First-principles data

Task: estimate the r2SCAN+rVV10 result for monoclinic ReWS₂Se₂ (No. 8).
Answer: average Re-site bond length (6 nearest neighbors) 2.453 angstrom